Calculated properties

| Crystal | Symmetry | Functional | Result |
|---|---|---|---|
| TaInCa2O6 | #14 | hybrid DFT (HSE06) | E_form -2.78 eV atom⁻¹ |
| B19 MoIr | Pmma | r2SCAN+SOC | electronic DOS in a window of about ±0.2 eV centered on the Fermi energy 0.669 states/eV per atom; Fermi-surface average of vF 5.276 10⁵ m/s |